compound & symmetry & theory & result \\
\hline
Cu6InSn & P4/mmm & PET-OMAD-S (machine-learned potential) & conventional cell volume 109.7 Å³; number of formula units Z 1 \\
TmCrO4 & I41/amd & DFT (PBEsol) & conventional cell volume 308.7 Å³; number of atoms in the cell 24 \\